First-principles data

MgTi2Ta in P4/mmm; DFT (r2SCAN); hyperbolic bandwidth 0.00 eV; average interband contribution to Im(ε) in the 800–2500 nm range 36
V₂RhPd₂ in I4/mmm; DFT (r2SCAN); hyperbolic bandwidth 0.00 eV; average interband contribution to Im(ε) in the 800–2500 nm range 61
SrZn2Ga2 in I4/mmm; DFT (r2SCAN); hyperbolic bandwidth 0.00 eV; average interband contribution to Im(ε) in the 800–2500 nm range 23
La₃CoAg₂ in Cmmm; DFT (r2SCAN); hyperbolic bandwidth 0.00 eV; average interband contribution to Im(ε) in the 800–2500 nm range 47
SrIrGe₂ in Cmcm; DFT (r2SCAN); hyperbolic bandwidth 0.00 eV; average interband contribution to Im(ε) in the 800–2500 nm range 28
TiVMo₄ in P4/mmm; DFT (r2SCAN); hyperbolic bandwidth 0.00 eV; average interband contribution to Im(ε) in the 800–2500 nm range 47
NiAuZn₄ in C2/m; DFT (r2SCAN); hyperbolic bandwidth 0.00 eV; average interband contribution to Im(ε) in the 800–2500 nm range 27
LaZn₁₁Ge in C2/m; DFT (r2SCAN); hyperbolic bandwidth 0.00 eV; average interband contribution to Im(ε) in the 800–2500 nm range 58